PBEsol, Reuss's bound at 300 K, on the crystal relaxed again in that run on CeAl2 (Fd-3m) finished: bulk modulus = 73 GPa [measured: bulk modulus = 63 GPa (C15 Laves, powder, 298 K, methanol-ethanol medium, high-pressure XRD)]
r2SCAN meta-GGA run on Al4AgLa2Ge3 (P-4m2) finished: width of the energy range where the principal components of Re ε differ in sign = 0.00 eV, mean ε2 over 800–2500 nm (interband only, no Drude term) = 53
HSE06 hybrid DFT run on HgC4N3H5Cl2 (P21/m), (011) surface, ending in H over NH2, HCl (out of HCl2) and C3N, from the bulk band edges finished: VBM depth below vacuum = 6.43 eV
r2SCAN with hybrid band edges run on a-Ca0.6Hf0.4O1.4 on a 4H-SiC substrate (remark: a learned potential made the glass) finished: VBO (barrier for holes) = 2.71 eV